Calculations on tetragonal BCu2GaO4 (#82) with DFT (r2SCAN) yield a unit-cell volume of 156.0 Å³ and a number of atoms in the cell of 16.
With DFT (PBE), we obtain for NiAg3Al6 (P-3m1) a volume of the conventional unit cell (Z = 2) of 339.7 Å³.
With DFT (r2SCAN), we obtain for Cs2NpI6 (Fm-3m) a cell volume of 1737 Å³, a number of formula units Z of 4 and a volume per atom of 48.26 Å³.
Calculations on tetragonal CaLi4O (#129) with DFT (r2SCAN) yield a volume of the unit cell (12 atoms) of 221.4 Å³.
Calculations on tetragonal BaP2Zn2 (#139) with r2SCAN+rVV10 yield a volume of the conventional unit cell of 209.4 Å³ and a number of formula units Z of 2.
With DFT (r2SCAN), we obtain for Li2BeF4 (P-3m1) a volume of the unit cell of 127.8 Å³ and a number of formula units Z of 2.
With r2SCAN+rVV10, we obtain for triclinic (NH3OH)2C4O4N10·H2O (#2) a unit cell volume (66 atoms) of 603.2 Å³.
Calculations on Ag5Ni3 (P2/m) with DFT (PBEsol) yield a cell volume V of 114.0 Å³, a number of atoms in the cell of 8 and a volume per atom of 14.25 Å³.
With DFT (r2SCAN), we obtain for rhombohedral NaO3Ru (#148) a unit cell volume (hexagonal axes) of 367.8 Å³ and a number of formula units Z of 6.
Calculations on trigonal Hf2S (dihafnium sulfide) (#164) with DFT (PBEsol) yield a cell volume V (3 atoms) of 56.37 Å³.
Calculations on tetragonal GeRh4Zn3 (#139) with DFT (r2SCAN) yield a conventional cell volume (Z = 2) of 213.1 Å³.
With PBE+D3, we obtain for rhombohedral InNaSe2 (#166) a unit cell volume (hexagonal axes, Z = 3) of 287.3 Å³.
Calculations on tetragonal As4In2SnZn (#121) with rev-vdW-DF2 yield a volume of the unit cell (16 atoms) of 437.9 Å³ and a volume per atom of 27.37 Å³.
With PET-MAD-S 1.6 (machine-learned potential), we obtain for rhombohedral As4GaIn3 (#160) a unit cell volume (hexagonal axes) of 649.1 Å³ and a number of formula units Z of 3.
Calculations on hexagonal AlBe3N3 (#194) with hybrid DFT (HSE06) yield a unit cell volume (Z = 2) of 99.96 Å³ and a volume per atom of 7.140 Å³.
With r2SCAN+rVV10, we obtain for tetragonal In2KTi2W3 (#129) a unit cell volume (Z = 2) of 392.6 Å³.
With MACE-MPA-0 (machine-learned potential), we obtain for tetragonal O6PbSnSrZr (#82) a unit cell volume of 283.5 Å³ and a number of formula units Z of 2.
With r2SCAN+D3(BJ)-ATM, we obtain for wolframite-type magnesium molybdate a volume of the conventional unit cell of 129.6 Å³ and a number of atoms in the cell of 12.
Calculations on rhombohedral BCd2Cl2O3Rb (#155) with SevenNet-l3i5 (machine-learned potential) yield a cell volume V (hexagonal axes, Z = 3) of 727.1 Å³.
Calculations on orthorhombic Ag4YZr (#65) with DFT (r2SCAN) yield a unit cell volume (Z = 2) of 239.8 Å³.
Calculations on scheelite hafnium germanate with MACE-MPA-0+D3(BJ) (machine-learned potential) yield a volume of the conventional unit cell (24 atoms) of 249.4 Å³.
Calculations on TeO3 (Fd-3m) with r2SCAN+rVV10 yield a cell volume (64 atoms) of 995.2 Å³ and a volume per atom of 15.55 Å³.
Calculations on monoclinic Cs3I6RbTl2 (#12) with r2SCAN+rVV10 yield a unit cell volume of 1198 Å³ and a number of formula units Z of 2.
With DFT (PBEsol), we obtain for cubic Co3Mn4Ni (#229) a unit cell volume of 181.0 Å³, a number of formula units Z of 2 and a volume per atom of 11.31 Å³.